{"formula": "CrMoO4F(100)", "sg": "No. 129", "case": "outermost layer O, subsurface CrMoO2F, from the bulk band edges", "xc": "r2SCAN+U", "valence band maximum below the vacuum level [eV]": 7.57}
{"formula": "stannite Cu2ZnGeS4(110)", "sg": "No. 121", "case": "outermost layer half a layer of Cu2S2, subsurface ZnGeS2, from the bulk band edges", "xc": "HSE06", "valence band maximum below the vacuum level [eV]": 6.16}
{"formula": "Ac6OsO12 (actinium osmium oxide)", "sg": "No. 148", "case": "(21-31)-oriented surface", "xc": "r2SCAN", "valence band maximum below the vacuum level [eV]": 4.15}
{"formula": "Sr2Cu3O4Br2(103)", "sg": "No. 139", "case": "outermost layer half a layer of Cu, subsurface O2Br, from the bulk band edges", "xc": "r2SCAN", "valence band maximum below the vacuum level [eV]": 4.40}
{"formula": "SrAlB3O7(010)", "sg": "No. 67", "case": "outermost layer SrO, subsurface B, from the bulk band edges", "xc": "HSE06", "valence band maximum below the vacuum level [eV]": 5.51}
{"formula": "Gd2S3-type Y2O3(101)", "sg": "No. 62", "case": "outermost layer Y, subsurface O, from the bulk band edges", "xc": "HSE06", "valence band maximum below the vacuum level [eV]": 5.33}
{"formula": "W3TeS5(100)", "sg": "No. 62", "xc": "r2SCAN", "valence band maximum below the vacuum level [eV]": 5.37}
{"formula": "DySI(001)", "sg": "No. 59", "case": "outermost layer I, subsurface Dy, from the bulk band edges", "xc": "r2SCAN+rVV10", "remark": "4f levels left out", "valence band maximum below the vacuum level [eV]": 6.80}
{"formula": "Hg2SnSiP4", "sg": "I-4", "case": "(001) surface, ending in half a plane of P over HgSi, from the bulk band edges", "xc": "HSE06", "valence band maximum below the vacuum level [eV]": 5.70}
{"formula": "Bi2Ti2O7", "sg": "C2/m", "case": "(010) surface, ending in Bi over 2 O, from the bulk band edges", "xc": "HSE06", "valence band maximum below the vacuum level [eV]": 6.17}
{"formula": "Ag2NiGaF7 weberite(001)", "case": "outermost layer F, subsurface 2 F, from the bulk band edges", "xc": "HSE06", "valence band maximum below the vacuum level [eV]": 7.90}
{"formula": "Cs4ZnAs2 (cesium zinc arsenide)", "sg": "No. 166", "case": "(11-20)-oriented surface, film thickness 6.2 Å", "xc": "optB88-vdW", "valence band maximum below the vacuum level [eV]": 1.22}